DFT results

At the r2SCAN level, gold zirconium sulfide (AuZr$_{2}$S$_{4}$) (Fd-3m, cubic) shows a η of the EFG at S of 0.00, a magnitude of the S quadrupole coupling constant of 7.85 MHz and a highest-frequency S NQR line of 3.92 MHz. According to r2SCAN, the Ba-Ir-Ga compound BaIrGa$_{3}$ (P-1, triclinic) has a η of the EFG at Ba of 1, a magnitude of the Ba quadrupole coupling constant of 45.6 MHz and a highest-frequency Ba NQR line of 26.3 MHz. According to r2SCAN, the La-Pd-Cu compound La$_{4}$PdCu (P4/mcc, tetragonal) has a η of the EFG at Cu of 0.00.